the RPA on the bulk modulus (on r2SCAN's orbitals) predicts that Sc3HfIrPt3BiSb3 (R3m) has a RPA bulk modulus of 134 GPa.